When CrAlP (I4mm) is calculated with r²SCAN, the C11 is 396 GPa, the C12 is 72.5 GPa, the C13 is 93.6 GPa, the C33 is 235 GPa, the C44 is 177 GPa and the C66 is 171 GPa. We ran r2SCAN shifted to the HSE06 gap on Li3AgPu2S6 (C2/m) and found that its nb(589 nm) is 2.34, its n (λ = 589 nm, E at 3° to a) is 2.70 and its n(589 nm) nearly ⊥ ab is 2.58. When C16H18O6 (P-1) is calculated with r2SCAN+rVV10, the band gap pressure coefficient is -187 meV/GPa, the calculated band gap volume deformation potential is 2.31 eV, the calculated change in the smallest direct energy gap per unit volumetric strain is 1.17 eV and the bulk modulus is 12.3 GPa. We ran r2SCAN+rVV10 on Fr2LiLaI6 (Fm-3m) and found that its mean Bader effective charge QB of Fr is 0.86 e, its mean Bader effective charge QB of Li is 0.91 e, its mean Bader effective charge QB of La is 1.86 e and its mean Bader effective charge QB of I is -0.75 e. When SrNi2(PO4)2·2H2O (C2/m) is calculated with HSE, the calculated E_gap is 5.6 eV. We ran r2SCAN shifted to the HSE06 gap on yttrium titanium tantalum oxide (P2_1/c) and found that its long-wavelength limit of the optical refractive index n∞ is 2.11, its ε∞ is 4.46, its n at 589 nm is 2.16, its Δn(λ → ∞) is 0.094, its birefringence at 589 nm is 0.105 and its Abbe value is 33. When Ta3NbGa2C2 (P3m1) is calculated with r²SCAN, the absorptive part of the interband relative permittivity at 3 eV is 18 and the absorptive part of the interband relative permittivity at 5 eV is 9.7. When Ba2Au2HgH6 (C2/m) is calculated with r²SCAN, the hydrogen 1s occupation number per atom is 1.4 and the occupied H 1s band center relative to the valence band maximum is -3.47 eV. When the (211) surface of BaAg2O2 (I41/amd) is calculated with r²SCAN (remark: perhaps lowered by a distortion), the E_surf is 0.7 J/m². When hexagonal Hf(0001)/trigonal SnS2(0001) is calculated with r2SCAN+rVV10 with HSE06 band edges (remark: this method failed a lab check: a barrier's change between two metals on one substrate), the Schottky barrier Φn is 1.15 eV and the Schottky barrier Φp is 1.13 eV. We ran HSE on a sulfur interstitial (S_i) in Ag3VSe3S (R3m) (remark: further charges may be stable) and found that its (0/−) thermodynamic transition level above the valence band edge is 0.57 eV and its (0/−) thermodynamic transition level below the conduction band edge is 0.98 eV. We ran r²SCAN on iron diboride (Pnma) (at a temperature of 300 K) and found that its cubic force at classical thermal amplitudes (% of harmonic) is 13, its four-phonon percentage of the total scattering rate of heat-carrying phonons is 2 and its 100 × κC/(κP + κC) is 0.00. When La3CuZn (Cmcm) is calculated with r²SCAN, the heat of formation is -0.2 eV atom⁻¹. We ran r²SCAN on La2Au3ZnAl4 (P-4m2) and found that its bulk modulus B is 98 GPa. When arsenic-site oxygen (O_As) in Sr2Zn2As3 (C2/m) (4i site at (0.35, 0, 0.71)) is calculated with r2SCAN with HSE06 band edges (remark: further charges may be stable), the (+/−) thermodynamic transition level above the valence band edge is 0.60 eV and the (+/−) thermodynamic transition level below the conduction band edge is 0.06 eV. When the nitrogen-copper pair (N_O–Cu_i) in α-aluminium oxide (R-3c) is calculated with HSE (remark: N_O–Cu_i(+5) may not be converged; N_O(+4) may not be converged), the E_bind for p-type limit, EF = Ev (energy cost of separating the pair) is -2.64 eV. We ran HSE on P on La's site in amorphous La2O3 (mean over sites) (remark: this method failed its lab check; a learned potential made the glass; the carrier often lies away from the defect) and found that its (2+/+) thermodynamic transition level above the valence band edge is 3.82 eV, its (2+/+) thermodynamic transition level below the conduction band edge is 0.90 eV, its (+/0) thermodynamic transition level above the valence band edge is 2.36 eV, its (+/0) thermodynamic transition level below the conduction band edge is 2.35 eV, its (0/−) thermodynamic transition level above the valence band edge is 3.91 eV and its (0/−) thermodynamic transition level below the conduction band edge is 0.80 eV. We ran LDA on Hf2RhAu3 (P4mm) and found that its D(E) averaged from about 0.4 eV below to about 0.4 eV above EF is 0.449 states/eV per atom. When cubic YH2(110) on anti-K2NiF4-type Ca4Bi2O(001) is calculated with r2SCAN+rVV10, the minimum interfacial distance is 2.27 Å and the interface dipole Δ is -1.42 eV. When CaLaIrGe2 (C2/m) is calculated with r²SCAN, the density of states at the Fermi level with spin-orbit coupling is 0.49 per eV per atom. We ran r2SCAN+U on strontium cobalt tungstate (P-1) and found that its size of the spin moment per cobalt atom with spin-orbit interaction included is 2.62 μB. We ran r2SCAN with HSE06 band edges on sulfur-site phosphorus (P_S) in magnesium sulphide (F-43m) (optimal growth conditions for forming the defect) and found that its formation energy (charge 0, Fermi level at VBM) is 1.74 eV and its formation energy (charge -1, Fermi level at VBM) is 3.90 eV. When n-type carriers in V2Mo2O11 (R-3m) is calculated with r2SCAN + SOC (remark: The undoped crystal's own electrons and holes change the coefficient by 10 μV/K or more up to 10¹⁹ per cm³ at 900 K, and the second set's often at heavier doping and lower temperature too. Those values hang on the gap, and on giving electrons and holes the same relaxation time. r2SCAN usually makes a gap too narrow. HSE06 gives these bands a gap of 1.74 eV), the maximum PF/τ at room temperature is 13 ×10¹⁰ W/(m K² s), the maximum PF/τ at 600 K is 38 ×10¹⁰ W/(m K² s) and the maximum PF/τ at 900 K is 55 ×10¹⁰ W/(m K² s). We ran r2SCAN+U on Ag2MnTeO6 (R3) and found that its magnetic moment at the Mn site is 2.69 μB.